Simulation summary

With r2SCAN+rVV10, we obtain for NbP2Se8 [P-4n2] a hole effective mass in the ab plane of 22 m_0 and a hole effective mass along the c axis of 1.2 m_0.